First-principles data

Calculations on Ni₄RuCo₃Si₄ (P1̄, no. 2) with MACE-MPA-0 (machine-learned potential) yield a cell volume V (24 atoms) of 269.2 Å³.
With r²SCAN+rVV10, we obtain for Na8SnO6 (R-3) a unit cell volume (hexagonal axes) of 561.1 Å³ and a number of formula units Z of 3.
Calculations on Cu₂CaTe₂ (P3̄m1, no. 164) with BEEF-vdW yield a unit cell volume of 125.0 Å³ and a number of formula units Z of 1.
Calculations on Ga₆CdGeAs₈ (Imm2, no. 44) with r²SCAN+rVV10 yield a cell volume (Z = 2) of 743.4 Å³.
Calculations on GaIn2PAs2 (P3m1) with LDA yield a volume of the conventional unit cell of 151.0 Å³ and a number of formula units Z of 1.
Calculations on NiPdGe₄ (R3̄m, no. 166) with PET-OMat-S (machine-learned potential) yield a unit cell volume (hexagonal axes, Z = 3) of 309.1 Å³ and a volume per atom of 17.17 Å³.
With MACE-MPA-0 (machine-learned potential), we obtain for Co₄Fe (I4/mmm, no. 139) a conventional cell volume of 112.1 Å³, a number of atoms in the cell of 10 and a volume per atom of 11.21 Å³.
With r2SCAN, we obtain for Be₂RhMn (Fm3̄m, no. 225) a cell volume (Z = 4) of 168.8 Å³.
Calculations on BiSn₂InCu₄ (Pmm2, no. 25) with SG4 yield a cell volume of 150.5 Å³ and a number of atoms in the cell of 8.
Calculations on diamond-cubic germanium (Fd3̄m, no. 227) with MS2 yield a volume of the conventional unit cell of 182.7 Å³ and a number of atoms in the cell of 8.
Calculations on PbSi₃Ge₄ (Amm2, no. 38) with PBE yield a volume of the conventional unit cell of 390.5 Å³ and a number of formula units Z of 2.
With PET-OMAD-S (machine-learned potential), we obtain for Y₂LaNC₂ (P3̄m1, no. 164) a conventional cell volume (6 atoms) of 99.24 Å³ and a volume per atom of 16.54 Å³.